Computed values

At the PBEsol level, Sr4Zn2As2BiSb in Cm shows a unit cell volume of 591.7 Å³ and a number of formula units Z of 2.